r²SCAN gives orthorhombic Cd$_2$ZnS$_3$ (space group Imm2) a density ρ of 4.59 g/cm3, an E$_{hull}$ (compound itself excluded from the hull) of 12 meV atom⁻¹ and an E$_{coh}$ per atom of 2.93 eV/atom.